We ran r²SCAN+rVV10 on YH2Br (P-3m1) (at 300 K) and found that its lattice thermal conductivity (a) is 13 W/(m K), its lattice thermal conductivity (b) is 13 W/(m K) and its lattice thermal conductivity (c) is 1.8 W/(m K).
When ZnSiAsP (I2₁2₁2₁, #24) (at 600 K) is calculated with r2SCAN meta-GGA, the lattice thermal conductivity is 8.9 W/(m K), the isotopically pure lattice thermal conductivity is 9.1 W/(m K), the lattice thermal conductivity in 100 nm grains is 4.0 W/(m K), the lattice thermal diffusivity is 4.5 mm²/s, the isochoric heat capacity is 1.98 MJ/(m³ K) and the heat capacity weighted anharmonic linewidth percent of frequency is 1.6.
We ran r2SCAN meta-GGA on ordered FeSe₀.₅S₁.₅ (Pm, #6) (at 600 K) and found that its lattice thermal conductivity is 13 W/(m K), its isotopically pure lattice thermal conductivity is 14 W/(m K), its lattice thermal conductivity in 100 nm grains is 10 W/(m K), its lattice thermal diffusivity is 4.7 mm²/s, its isochoric heat capacity is 2.79 MJ/(m³ K) and its heat capacity weighted anharmonic linewidth percent of frequency is 0.59.
We ran r²SCAN+U on MgFeAlO₄ (P4₁22, #91) (at 300 K) and found that its lattice thermal conductivity is 21 W/(m K), its isotopically pure lattice thermal conductivity is 21 W/(m K), its lattice thermal conductivity in 100 nm grains is 8.9 W/(m K), its lattice thermal diffusivity is 7.1 mm²/s, its isochoric heat capacity is 2.91 MJ/(m³ K) and its heat capacity weighted anharmonic linewidth percent of frequency is 1.1.